Within HSE06, MgScNO (space group Pbcm, #57) is found to have an electron effective mass m* of 0.64 m0.
K2Dy(CO3)(PO4) (space group P21/m, #11) was studied in r2SCAN (remark: 4f levels left out), where its calculated direct band gap equals 5.14 eV.
Au2GeSb (space group Pmmn, #59) was studied in r2SCAN, where its average Bader charge of Au equals -0.46 e, its average Bader charge of Ge equals 0.47 e and its average Bader charge of Sb equals 0.45 e.
Within r2SCAN, MgAu3Zn2 (space group P4/mmm) is found to have a bulk modulus of 117 GPa.
Within r2SCAN, intermetallic Zr4NiAu (space group P4/mcc, #124) is found to have a ΔHf of -0.34 eV per atom.
NiCrTeO6 (space group P-31c, #163) was studied in r2SCAN+U, where its transport spin polarization equals 100 %.
Within r2SCAN+U, brownmillerite (Ca2FeAlO5) is found to have a volume per atom of 12.0 Å³/atom.
Y8InSe4 (yttrium indium selenide) (space group I4/m, #87) was studied in r2SCAN+rVV10, where its volume per atom equals 27.2 Å³/atom.
K2Li2CeS4 (space group C2/m) was studied in r2SCAN, where its Li NQCC (absolute value) equals 0.041 MHz, its highest-frequency Li NQR line equals 0.022 MHz, its Ce-site Vzz equals 8.75 ×10²¹ V/m² and its Ce quadrupolar asymmetry parameter ηQ equals 0.07.
intermetallic Ce2Fe12Co5 (space group R-3m, #166) was studied in r2SCAN + SOC, where its magnetization due to electron spin equals 1.70 T.
PbFe(BO3)2 (space group R-3, #148) was studied in r2SCAN+U, where its net magnetic moment μ equals 0.40 μ_B/atom.
Tl2BiP2S7 (space group C2/c, #15) was studied in HSE06, where its calculated direct band gap equals 2.89 eV, its calculated band gap with SOC equals 2.21 eV and its calculated smallest same-k valence-to-conduction gap with SOC equals 2.35 eV.